DFT results

At the PBEsol+SOC level, Mn3CuIn4 (space group I4/mmm) (remark: not the ground state) shows a magnetic moment of 8.86 μB per formula unit.